Simulation summary

Calculations on orthorhombic TiTaNb2Co4 (Amm2, No. 38) with DFT-PBEsol yield a conventional cell volume (Z = 2) of 213.7 Å³ and a volume per atom of 13.35 Å³. With DFT (LDA), we obtain for In2S3 (R-3c) a conventional cell volume (hexagonal axes) of 651.5 Å³ and a number of formula units Z of 6. Calculations on orthorhombic Mo3CoP4 (Pnnm, No. 58) with r²SCAN+rVV10 yield a conventional cell volume (Z = 2) of 225.4 Å³ and a volume per atom of 14.09 Å³. With MACE-MPA-0 (machine-learned potential), we obtain for monoclinic Cu2CdSnSTe3 (Cm, No. 8) a conventional cell volume of 458.0 Å³, a number of formula units Z of 2 and a volume per atom of 28.63 Å³. With r²SCAN+U, we obtain for orthorhombic Mn2IrO6 (Pnnm, No. 58) a conventional cell volume (18 atoms) of 179.5 Å³. With r²SCAN+rVV10, we obtain for Bi2SbSe3 (P-3m1) a conventional cell volume (Z = 2) of 354.7 Å³ and a volume per atom of 29.56 Å³. With DFT (r2SCAN), we obtain for LiNiAlBr6 (R3) a conventional cell volume (hexagonal axes) of 692.8 Å³ and a number of formula units Z of 3. Calculations on rhombohedral CsRbNi9In11 (R3m, No. 160) with r²SCAN+rVV10 yield a conventional cell volume (hexagonal axes) of 1380 Å³, a number of formula units Z of 3 and a volume per atom of 20.91 Å³. Calculations on cubic YAg (Pm-3m, No. 221) with r²SCAN0 yield a conventional cell volume of 47.94 Å³ and a number of atoms in the cell of 2. Calculations on TiCrAl6 (P4/mmm) with DFT (r2SCAN) yield a conventional cell volume (Z = 1) of 121.0 Å³. With DFT (r2SCAN), we obtain for trigonal NaZr2TiSe6 (P-31m, No. 162) a conventional cell volume (10 atoms) of 269.3 Å³ and a volume per atom of 26.93 Å³. Calculations on La2ScYO6 (P4/mmm) with DFT (LDA) yield a conventional cell volume of 138.7 Å³, a number of formula units Z of 1 and a volume per atom of 13.87 Å³.